r2SCAN+rVV10 run on tetragonal C8H6ClNO3 (P4_3) finished: per-atom electron population of the occupied N(2p) states = 3.5, centre of gravity of the occupied N 2p states with respect to the top of the valence band = -2.80 eV, per-atom electron population of the occupied Cl(3p) states = 5.1, centre of gravity of the occupied Cl 3p states with respect to the top of the valence band = -2.19 eV